First-principles data

- tetragonal CaNi2P4 in I4/mmm: r2SCAN average volume per atom 16 Å³/atom